Calculated properties

Within r²SCAN, Ir₂Cu₂Ni (R-3m) is found to have a unit cell volume (hexagonal axes) of 190.3 Å³ and a number of formula units Z of 3.

Within MACE-MPA-0 (machine-learned potential), CdTiCo₆C₂ (P4/mmm) is found to have a unit-cell volume of 108.5 Å³ and a number of formula units Z of 1.

Within r²SCAN, Ti₄MoCu₃ (P4mm) is found to have a volume of the unit cell of 116.6 Å³ and a number of atoms in the cell of 8.

Within MACE-MPA-0 (machine-learned potential), SbB₂N₃ (Cm) is found to have a volume of the conventional unit cell of 361.1 Å³ and a number of atoms in the cell of 24.

Within BEEF-vdW, TaSi (P2₁3) is found to have a unit-cell volume of 127.6 Å³, a number of atoms in the cell of 8 and a volume per atom of 15.95 Å³.

BaSrTi2O6 (Fm-3m) was studied in r²SCAN, where its unit cell volume equals 495.8 Å³ and its number of atoms in the cell equals 40.

Within r²SCAN, La₅Ir₂Pt (Cmcm) is found to have a cell volume (Z = 4) of 1101 Å³.

ScZrB₄ (Immm) was studied in r²SCAN, where its volume of the unit cell equals 122.0 Å³ and its number of atoms in the cell equals 12.

Within PBE, Hf3Ni2Sn3 (Cmcm) is found to have a unit-cell volume (Z = 4) of 612.8 Å³.

SrZn₂PAs (P4mm) was studied in r²SCAN, where its unit-cell volume (5 atoms) equals 120.1 Å³ and its volume per atom equals 24.02 Å³.

Al2Si4O11 (P1) was studied in r²SCAN, where its cell volume (17 atoms) equals 204.3 Å³.

ordered PbZnSe₀.₅Te₁.₅ (P-4m2) was studied in MACE-MPA-0 (machine-learned potential), where its volume of the conventional unit cell (8 atoms) equals 288.0 Å³.

Rb₂NbSeBrCl₄ (I4mm) was studied in PET-MAD-S 1.6 (machine-learned potential), where its unit-cell volume (18 atoms) equals 539.0 Å³.

Within PBEsol, Li₂Mg (Fd-3m) is found to have a cell volume of 472.5 Å³ and a number of formula units Z of 8.

Within AM05+SOC, inverse perovskite Ca₃SnO is found to have a unit-cell volume of 110.0 Å³ and a number of formula units Z of 1.

Within SevenNet-l3i5 (machine-learned potential), ThO2 (Pnma) is found to have a conventional cell volume (Z = 4) of 167.7 Å³.

SrPt₂ZnAl (I-4m2) was studied in HSE06, where its unit-cell volume (10 atoms) equals 199.2 Å³ and its volume per atom equals 19.92 Å³.

LiScNiSi (F-43m) was studied in rVV10, where its unit cell volume equals 214.5 Å³ and its number of formula units Z equals 4.

Within r²SCAN, CaZn2Al4 (Cmmm) is found to have a volume of the conventional unit cell (14 atoms) of 255.5 Å³.

Cs₂PbGe (I4₁/a) was studied in r²SCAN, where its unit cell volume equals 2797 Å³ and its number of atoms in the cell equals 64.

Within r²SCAN, Pt₄Cu (I4/m) is found to have a volume of the unit cell of 146.3 Å³ and a number of formula units Z of 2.

Within r²SCAN, Li₂InGaSe₂Te₂ (C2) is found to have a unit cell volume of 448.4 Å³ and a number of formula units Z of 2.

Within PBEsol, LuAuO₂ (R-3m) is found to have a volume of the conventional unit cell (hexagonal axes) of 185.4 Å³ and a number of atoms in the cell of 12.

Ti₈Ni₉Ge₂ (P-6m2) was studied in r²SCAN, where its unit cell volume equals 249.3 Å³ and its number of formula units Z equals 1.

Mn2GeTe (Ima2) was studied in r²SCAN, where its volume of the unit cell (16 atoms) equals 365.1 Å³.

Within HSE06, Ca₂CuZnO₄ (P4/mmm) is found to have a cell volume (Z = 1) of 119.1 Å³.

Within PET-MAD-S 1.6+D3(BJ) (machine-learned potential), Ca₄SbTe₂Br (Cccm) is found to have a cell volume (Z = 4) of 995.2 Å³ and a volume per atom of 31.10 Å³.

θ-tantalum nitride was studied in r2SCAN+rVV10, where its cell volume V equals 21.55 Å³ and its number of atoms in the cell equals 2.

PtSi₄C₄Sn (P3m1) was studied in TM, where its unit cell volume equals 125.4 Å³, its number of atoms in the cell equals 10 and its volume per atom equals 12.54 Å³.

Within r²SCAN, Na₄MgSi₂Se₆ (C2) is found to have a cell volume V of 612.6 Å³ and a number of formula units Z of 2.

T2-MgAl₂C₂ (P-3m1) was studied in r2SCANh, where its volume of the unit cell equals 56.70 Å³ and its number of formula units Z equals 1.

Within LDA, TaAu₂ (P6/mmm) is found to have a unit cell volume (Z = 1) of 49.28 Å³.